Computed values

With r2SCAN+rVV10, we obtain for a random alloy of Cd0.75Zn0.25S (space group P63mc) an energy of mixing of 10.7 meV atom⁻¹, an Ω (regular solution model) of 0.114 eV per shared site, a calculated density of 4.69 g/cm³ and a volume in excess of the Vegard's law prediction of -0.2 %.
With r²SCAN, we obtain for a configurationally random alloy of Ti₁.₅Sc₁.₅InN (space group Pm3̄m, no. 221) an energy of mixing of 31.7 meV atom⁻¹, an Ω (regular solution model) of 0.211 eV per shared site, a calculated density of 5.51 g/cm³ and a volume in excess of the Vegard's law prediction of 0.0 %.
Calculations on a configurationally random alloy of BaGe₀.₁₂₅Si₀.₈₇₅O₃ (space group P2₁2₁2₁, no. 19) with r²SCAN yield an energy of mixing of 1.1 meV atom⁻¹, an Ω (regular solution model) of 0.053 eV per shared site, a calculated density of 4.49 g/cm³ and a volume in excess of the Vegard's law prediction of 0.0 %.
Calculations on a configurationally random alloy of MnNi₀.₇₅Pd₀.₂₅ (space group P4/mmm, no. 123) with r²SCAN yield an energy of mixing of 43.1 meV atom⁻¹, an Ω (regular solution model) of 0.460 eV per shared site, a net spin magnetization of 0.00 Bohr magnetons per atom, a calculated density of 8.25 g/cm³ and a volume in excess of the Vegard's law prediction of -3.1 %.
With r2SCAN+rVV10, we obtain for a configurationally random alloy of Cu₂CdSnTe₂S₂ (space group I4̄2m, no. 121) an energy of mixing of 31.9 meV atom⁻¹, an Ω (regular solution model) of 0.255 eV per shared site, a calculated density of 5.63 g/cm³ and a volume in excess of the Vegard's law prediction of -0.3 %.
Calculations on a configurationally random alloy of In₀.₀₇₇B₀.₉₂₃P (space group F4̄3m, no. 216) with r²SCAN yield an energy of mixing of 135.6 meV atom⁻¹, an Ω (regular solution model) of 3.820 eV per shared site, a calculated density of 3.30 g/cm³ and a volume in excess of the Vegard's law prediction of 0.2 %.
With r²SCAN, we obtain for a configurationally random alloy of NbCr₀.₂₅Ni₀.₇₅P (space group Pnma, no. 62) an energy of mixing of 20.3 meV atom⁻¹, an Ω (regular solution model) of 0.326 eV per shared site, a net spin magnetization of 0.08 Bohr magnetons per atom, a calculated density of 7.70 g/cm³ and a volume in excess of the Vegard's law prediction of -0.4 %.
Calculations on a configurationally random alloy of YCr₀.₇₅V₀.₂₅O₃ (space group Pnma, no. 62) with r2SCAN+U yield an energy of mixing of 1.6 meV atom⁻¹, an Ω (regular solution model) of 0.042 eV per shared site, a net spin magnetization of 0.00 Bohr magnetons per atom, a calculated density of 5.68 g/cm³ and a volume in excess of the Vegard's law prediction of 0.0 %.
With r²SCAN, we obtain for a random alloy of Mn1.5Cr0.5B (space group I4/mcm) an energy of mixing of 1.9 meV atom⁻¹, an Ω (regular solution model) of 0.015 eV per shared site, a calculated density of 7.05 g/cm³ and a volume in excess of the Vegard's law prediction of 2.0 %.
Calculations on a configurationally random alloy of Ca₀.₇₅Sr₁.₂₅SiO₄ (space group P2₁/c, no. 14) with r²SCAN yield an energy of mixing of 12.3 meV atom⁻¹, an Ω (regular solution model) of 0.184 eV per shared site, a calculated density of 4.11 g/cm³ and a volume in excess of the Vegard's law prediction of 0.4 %.
With r²SCAN, we obtain for a configurationally random alloy of Ni₃Si₀.₂₅Fe₀.₇₅ (space group Pm3̄m, no. 221) an energy of mixing of 14.3 meV atom⁻¹, an Ω (regular solution model) of 0.305 eV per shared site, a net spin magnetization of 1.06 Bohr magnetons per atom, a calculated density of 8.68 g/cm³ and a volume in excess of the Vegard's law prediction of 0.2 %.
Calculations on a configurationally random alloy of Rh₀.₀₈₃Sb₁.₉₁₇Te₃ (space group R3̄m, no. 166) with r2SCAN+rVV10 yield an energy of mixing of 1.6 meV atom⁻¹, an Ω (regular solution model) of 0.101 eV per shared site, a net spin magnetization of 0.00 Bohr magnetons per atom, a calculated density of 6.39 g/cm³ and a volume in excess of the Vegard's law prediction of 0.3 %.
With r2SCAN+rVV10, we obtain for a configurationally random alloy of Cd₀.₂₅₇Pb₀.₇₄₃Te (space group Fm3̄m, no. 225) (remark: The semilocal gap was 0.16 eV narrower at other k-points than at the end members' valleys, so the gap is too wide by about that) an energy of mixing of 8.5 meV atom⁻¹, an Ω (regular solution model) of 0.089 eV per shared site, a calculated density of 7.95 g/cm³ and a volume in excess of the Vegard's law prediction of 0.0 %.
Calculations on a configurationally random alloy of GdGa₀.₆₂₅Ti₀.₃₇₅O₃ (space group Pnma, no. 62) with r2SCAN+U yield an energy of mixing of 4.7 meV atom⁻¹, an Ω (regular solution model) of 0.099 eV per shared site, a net spin magnetization of 1.32 Bohr magnetons per atom, a calculated density of 7.72 g/cm³ and a volume in excess of the Vegard's law prediction of 0.2 %.
Calculations on a configurationally random alloy of ScAs₀.₂₆₇S₀.₇₃₃ (space group Fm3̄m, no. 225) with r²SCAN yield an energy of mixing of -10.2 meV atom⁻¹, an Ω (regular solution model) of -0.104 eV per shared site, a calculated density of 3.98 g/cm³ and a volume in excess of the Vegard's law prediction of 0.3 %.
With r2SCAN+rVV10, we obtain for a configurationally random alloy of Bi₄Te₁.₅Se₁.₅ (space group R3̄m, no. 166) (remark: HSE06's gap comes out narrower than the semilocal one, so one of them is wrong) an energy of mixing of 8.9 meV atom⁻¹, an Ω (regular solution model) of 0.083 eV per shared site, a calculated density of 8.27 g/cm³ and a volume in excess of the Vegard's law prediction of 0.8 %.